[r²SCAN] RuCo3 (space group R-3m, rhombohedral): conventional cell volume (hexagonal axes) = 142.6 Å³, number of formula units Z = 3
[r²SCAN] LiNi15Th16N32 (space group I4/m): conventional cell volume = 1637 Å³, number of atoms in the cell = 128, volume per atom = 12.79 Å³
[r²SCAN+rVV10] Cu3GaO6 (space group C2/m, monoclinic): conventional cell volume (Z = 2) = 199.6 Å³
[r²SCAN] Nb2CoB2 (space group P4/mbm): conventional cell volume (10 atoms) = 113.3 Å³
[SG4] Sr2CaMgO4 (space group I-4m2, tetragonal): conventional cell volume (Z = 2) = 230.9 Å³
[LDA] trirutile-type lithium hexafluorotitanate: conventional cell volume (18 atoms) = 178.7 Å³
[GGA-PBEsol] InPbSb (space group P63mc, hexagonal): conventional cell volume (Z = 2) = 182.8 Å³, volume per atom = 30.47 Å³
[r²SCAN] YAl2Si2 (space group P-3m1, trigonal): conventional cell volume = 99.90 Å³, number of atoms in the cell = 5